r2SCAN gives a dilute Ba solute in Hf2InC MAX phase in P63/mmc (remark: it replaces In; with a chemical potential of -0.94 eV for the replaced atom) a solution energy E$_{sol}$ (elemental solute reference) of 2.10 eV. r2SCAN gives InAuBaO$_{4}$ in P2/c a net magnetization of 0.0 μB/atom. r2SCAN with HSE06's shift gives Ga$_{28}$Sb$_{12}$Se$_{60}$ glass (at.%) (remark: a learned potential made the glass; this method failed a lab check: Tauc gap, between like materials) a calculated optical band gap E$_{g}$ from the Tauc plot of 1.699 eV. MACE-MPA-0 (machine-learned potential) gives AlVCu in I4mm an isotropic shear modulus μ (Hill approximation) of 54.91 GPa, a modulus of elasticity (Hill average) of 146.7 GPa, an elastic stiffness c11 of 223.8 GPa, an elastic stiffness c12 of 88.07 GPa, an elastic stiffness c13 of 139.3 GPa and an elastic stiffness c33 of 161.9 GPa. r2SCAN gives TiMgCu$_{2}$S$_{4}$ in I$\bar{4}$2m an electric field gradient (EFG) V$_{zz}$ at copper nuclei of -0.72 ×10²¹ V/m², a quadrupole asymmetry parameter for copper of 0.00, an absolute value of the nuclear quadrupole coupling constant of copper of 3.85 MHz, a highest Cu NQR frequency of 1.92 MHz, an electric field gradient (EFG) V$_{zz}$ at magnesium nuclei of 0.49 ×10²¹ V/m² and a quadrupole asymmetry parameter for magnesium of 0.00. r2SCAN gives YNi2In4 in Pnma an Y 4d partial density of states at the Fermi level per eV per Y atom of 0.54, a Ni 3d partial density of states at the Fermi level per eV per Ni atom of 0.43, an In 5s partial density of states at the Fermi level per eV per In atom of 0.060 and an In 5p partial density of states at the Fermi level per eV per In atom of 0.27. r2SCAN gives ordered Ca$_{2}$Mg$_{0.5}$Zn$_{0.5}$ in F$\bar{4}$3m an electric field gradient (EFG) V$_{zz}$ at zinc nuclei of 4.25 ×10²¹ V/m², a quadrupole asymmetry parameter for zinc of 0.00, an absolute value of the nuclear quadrupole coupling constant of zinc of 12.5 MHz and a highest Zn NQR frequency of 3.76 MHz. r2SCAN+U predicts that Cs2TlMo3F12 in C2/m has an electron DOS effective mass of 0.93 mₑ, a conduction band effective density of states N$_{c}$ at room temperature of 2.2e+19 per cm³, a CB1–CB2 separation within the CBM spin channel of 0.47 eV, a separation between E$_{c}$↑ and E$_{c}$↓ of 0.19 eV, an effective mass of a hole (m*$_{h}$) of 4.3 mₑ and a hole DOS effective mass of 3.9 mₑ. r2SCAN shifted to the HSE06 gap gives double perovskite RuEuSr$_{2}$O$_{6}$ a static refractive index n(0) of 2.26, a clamped-ion dielectric permittivity ε(∞) of 5.12, an optical constant n at 589 nm of 2.45, a birefringence Δn at long wavelengths of 0.045, a birefringence Δn at 589 nm of 0.109 and an absorption threshold for vertical transitions at α = 1 μm⁻¹ of 2.52 eV. r2SCAN with HSE06 band edges predicts that a $\mathrm{S_{O}}$ center in Sc$_{2}$Se$_{3}$O$_{9}$ in P6$_{3}$/m (12i site at (0.17, 0.75, 0.58), under the growth conditions most favorable for the defect) (remark: further charges may be stable) has an E$_{f}$(q = +1, E$_{F}$ = E$_{VBM}$) of 2.37 eV, an E$_{f}$(q = 0, E$_{F}$ = E$_{VBM}$) of 3.74 eV, an E$_{f}$(q = -1, E$_{F}$ = E$_{VBM}$) of 8.61 eV and an E$_{f}$(q = -2, E$_{F}$ = E$_{VBM}$) of 12.16 eV. r2SCAN+rVV10 gives PbCs$_{4}$O$_{4}$ in P2$_{1}$/c a bulk-to-shear modulus ratio of 3.03, a P-wave velocity V$_{P}$ of 2.59 km s⁻¹, a S-wave velocity V$_{S}$ of 1.24 km s⁻¹, a mean sound speed of 1.39 km s⁻¹, a Debye characteristic temperature of 140 K and a lower limit of lattice thermal conductivity of 0.32 W/(m K). r2SCAN+rVV10 gives BeGeP$_{2}$ in I$\bar{4}$2d an E$_{f}$ of -0.3 eV per atom.